Simulation summary

| compound | symmetry | case | functional | result |
|---|---|---|---|---|
| MoSe0.5Te1.5 | P63/mmc | random alloy | r2SCAN+rVV10 | avg. NN spacing (Mo–Se) 2.54 angstrom; avg. NN spacing (Mo–Te) 2.72 angstrom |
| ordered Hf₀.₅Zr₀.₅Nb | Cmm2, No. 35 | - | DFT (r2SCAN) | Hf 5d orbital occupancy per atom 3.0; EF-referenced center of mass of the occupied Hf 5d partial DOS -1.40 eV; Zr 4d orbital occupancy per atom 3.1; EF-referenced center of mass of the occupied Zr 4d partial DOS -1.31 eV; Nb 4d orbital occupancy per atom 4.3; EF-referenced center of mass of the occupied Nb 4d partial DOS -1.63 eV |
| Ge₂Sb₂Se₅ | P-3m1, No. 164 | holes | HSE06+SOC | absolute Seebeck coefficient S(T = 600 K) at doping level N = 1e+18 cm⁻³ 420 μV K⁻¹; absolute Seebeck coefficient S(T = 600 K) at doping level N = 1e+19 cm⁻³ 294 μV K⁻¹; absolute Seebeck coefficient S(T = 600 K) at doping level N = 1e+20 cm⁻³ 184 μV K⁻¹ |
| BaScS₂F | P4/mmm, No. 123 | - | DFT (r2SCAN) | calculated band-gap energy 1.63 eV |
| HfBr | R-3m, No. 166 | - | r2SCAN+rVV10 | bulk elastic modulus 46 GPa |
| Nb₃PoBr₇ | P3m1, No. 156 | - | r2SCAN+rVV10 shifted to the HSE06 gap | calculated absorption threshold measured from the band-gap energy 0.00 eV; direct absorption edge (α = 10 μm⁻¹) 1.78 eV; direct optical absorption coefficient α at λ = 589 nm 0.0098 per μm; maximum theoretical PV efficiency for a 0.5-micrometer-thick absorber (direct absorption only) 29.7 % |
| Mg₃VO₄ | R-3m, No. 166 | - | r2SCAN+U | energy separation to the next band at the valence band maximum 0.00 eV; minimum energy spacing between the highest and second-highest valence bands near the band edge 0.00 eV; energy separation between the VBM and the opposite-spin valence band edge 0.00 eV |
| Sr2ScIrO6 | C2/m | (001) surface, ending in half a plane of Sc over O | DFT (r2SCAN) | E_surf 1.67 J/m2 |
| Ni3Pd2Pt3 | C2/m | - | DFT (r2SCAN) | N(EF) with SOC 0.78 per eV per atom |
| Si₁₂C₁₃P (100) | I-4, No. 82 | - | DFT (r2SCAN) | E_surf 2.99 J/m2 |
| GdRu₃B₂ | P6/mmm, No. 191 | - | DFT (r2SCAN) | real permittivity ε′ at 633 nm -2.3; imaginary relative permittivity (2nk) at 633 nm 15 |
| Sc₄Ir₂Cu (01-12) | R-3m, No. 166 | terminated by half a plane of Cu, with 2 Sc beneath | DFT (r2SCAN) | E_surf 1.36 J/m2 |